First-principles data

We ran r2SCAN+rVV10 with HSE06 band edges on V_Tl in Tl2SiS3 in No. 2 (Wyckoff 2i, x = 0.31, y = 0.26, z = 0.61, growth conditions giving the defect its lowest formation energy) (remark: further charges may be stable) and found that its formation energy with Fermi level at valence band top (charge 0) is 1.18 eV and its formation energy with Fermi level at valence band top (charge -1) is 1.48 eV.